{"compound": "orthorhombic PbO", "method": "AK13", "onset energy of strong light absorption (abs. coeff. 10/μm) [eV]": 3.521, "reflectance R at λ = 589 nm [%]": 18.01, "real refractive index (589 nm)": 2.474, "optical constant k at λ = 589 nm": 0.000, "real refractive index (193 nm)": 2.060, "optical constant k at λ = 193 nm": 1.433, "expt.": "refractive index 2.61 (massicot, at 589 nm)"}
{"compound": "V4Hg3ZnO14", "space_group": "C2, monoclinic", "method": "DFT-PBEsol", "onset energy of strong light absorption (abs. coeff. 10/μm) [eV]": 2.578, "reflectance R at λ = 589 nm [%]": 23.93, "real refractive index (589 nm)": 2.896, "optical constant k at λ = 589 nm": 0.220, "real refractive index (193 nm)": 1.628, "optical constant k at λ = 193 nm": 1.552}
{"compound": "NbBi2LiO6", "space_group": "R3, rhombohedral", "system": "ordered, space group R3, 50% unlike pairs", "method": "DFT-HSE06", "onset energy of strong light absorption (abs. coeff. 10/μm) [eV]": 4.025, "reflectance R at λ = 589 nm [%]": 19.58, "real refractive index (589 nm)": 2.588, "optical constant k at λ = 589 nm": 0.000, "real refractive index (193 nm)": 2.474, "optical constant k at λ = 193 nm": 1.844}
{"compound": "Pb5SnS3Te3", "space_group": "P3m1", "method": "r²SCANh", "onset energy of strong light absorption (abs. coeff. 10/μm) [eV]": 1.708, "reflectance R at λ = 589 nm [%]": 53.56, "real refractive index (589 nm)": 6.101, "optical constant k at λ = 589 nm": 1.458, "real refractive index (193 nm)": 1.034, "optical constant k at λ = 193 nm": 1.626}
{"compound": "TaLi7O6", "space_group": "R3, rhombohedral", "system": "+2.25% shear deformation between [0001] and [11-20]", "method": "DSH", "onset energy of strong light absorption (abs. coeff. 10/μm) [eV]": 8.035, "reflectance R at λ = 589 nm [%]": 6.824, "real refractive index (589 nm)": 1.707, "optical constant k at λ = 589 nm": 0.000, "real refractive index (193 nm)": 1.943, "optical constant k at λ = 193 nm": 0.000}
{"compound": "GaPbInF6", "space_group": "P312, trigonal", "system": "same cell size and shape as InCdGaF6", "method": "DFT-r2SCAN", "onset energy of strong light absorption (abs. coeff. 10/μm) [eV]": 3.476, "reflectance R at λ = 589 nm [%]": 8.992, "real refractive index (589 nm)": 1.857, "optical constant k at λ = 589 nm": 0.000, "real refractive index (193 nm)": 1.329, "optical constant k at λ = 193 nm": 0.619}
{"compound": "SnGa2MgO6", "space_group": "R3, rhombohedral", "method": "r²SCAN0", "onset energy of strong light absorption (abs. coeff. 10/μm) [eV]": 6.223, "reflectance R at λ = 589 nm [%]": 8.296, "real refractive index (589 nm)": 1.809, "optical constant k at λ = 589 nm": 0.000, "real refractive index (193 nm)": 2.113, "optical constant k at λ = 193 nm": 0.193}
{"compound": "AlGa3Se2S2Te2", "space_group": "P1", "method": "DFT-PBEsol", "onset energy of strong light absorption (abs. coeff. 10/μm) [eV]": 2.447, "reflectance R at λ = 589 nm [%]": 30.01, "real refractive index (589 nm)": 3.405, "optical constant k at λ = 589 nm": 0.235, "real refractive index (193 nm)": 1.882, "optical constant k at λ = 193 nm": 2.104}
{"compound": "Sn2Al2AgLiSe8", "space_group": "Imm2, orthorhombic", "system": "+0.5% uniaxial strain parallel to [001]", "method": "DFT-PBEsol", "onset energy of strong light absorption (abs. coeff. 10/μm) [eV]": 2.114, "reflectance R at λ = 589 nm [%]": 29.54, "real refractive index (589 nm)": 3.310, "optical constant k at λ = 589 nm": 0.465, "real refractive index (193 nm)": 1.613, "optical constant k at λ = 193 nm": 2.127}
{"compound": "MgK2Cl2I2", "space_group": "I4/mmm, tetragonal", "system": "P = 2 GPa", "method": "GW (G0W0 from PBEsol)", "onset energy of strong light absorption (abs. coeff. 10/μm) [eV]": 7.321, "reflectance R at λ = 589 nm [%]": 7.431, "real refractive index (589 nm)": 1.750, "optical constant k at λ = 589 nm": 0.000, "real refractive index (193 nm)": 2.133, "optical constant k at λ = 193 nm": 0.058}
{"compound": "VNbCaO6", "space_group": "P1, triclinic", "method": "HLE17", "onset energy of strong light absorption (abs. coeff. 10/μm) [eV]": 2.621, "reflectance R at λ = 589 nm [%]": 19.36, "real refractive index (589 nm)": 2.572, "optical constant k at λ = 589 nm": 0.000, "real refractive index (193 nm)": 1.660, "optical constant k at λ = 193 nm": 1.241}
{"compound": "AlLiTl2H6", "space_group": "Fm-3m, cubic", "method": "DFT-r2SCAN", "onset energy of strong light absorption (abs. coeff. 10/μm) [eV]": 3.505, "reflectance R at λ = 589 nm [%]": 22.11, "real refractive index (589 nm)": 2.775, "optical constant k at λ = 589 nm": 0.006, "real refractive index (193 nm)": 1.212, "optical constant k at λ = 193 nm": 2.529}
{"compound": "TiHf2S5Se", "space_group": "P3m1, trigonal", "system": "same cell size and shape as Hf2SnS5Se", "method": "HSE06+D3(BJ)", "onset energy of strong light absorption (abs. coeff. 10/μm) [eV]": 2.253, "reflectance R at λ = 589 nm [%]": 29.96, "real refractive index (589 nm)": 3.378, "optical constant k at λ = 589 nm": 0.355, "real refractive index (193 nm)": 2.295, "optical constant k at λ = 193 nm": 1.489}
{"compound": "ordered Si0.5Ge0.375Sn0.125", "space_group": "Cmm2, orthorhombic", "method": "HSEsol", "onset energy of strong light absorption (abs. coeff. 10/μm) [eV]": 2.162, "reflectance R at λ = 589 nm [%]": 40.79, "real refractive index (589 nm)": 4.501, "real refractive index (193 nm)": 1.081, "optical constant k at λ = 193 nm": 2.834}
{"compound": "Zn2BiSbO6", "space_group": "R-3", "method": "evGW@r²SCAN", "onset energy of strong light absorption (abs. coeff. 10/μm) [eV]": 4.941, "reflectance R at λ = 589 nm [%]": 11.81, "real refractive index (589 nm)": 2.047, "optical constant k at λ = 589 nm": 0.000, "real refractive index (193 nm)": 2.517, "optical constant k at λ = 193 nm": 0.925}
{"compound": "NiN4H6O4", "space_group": "C2/m", "system": "at 6 GPa", "method": "revPBE0", "onset energy of strong light absorption (abs. coeff. 10/μm) [eV]": 4.774, "reflectance R at λ = 589 nm [%]": 9.573, "real refractive index (589 nm)": 1.896, "optical constant k at λ = 589 nm": 0.000, "real refractive index (193 nm)": 2.029, "optical constant k at λ = 193 nm": 0.980}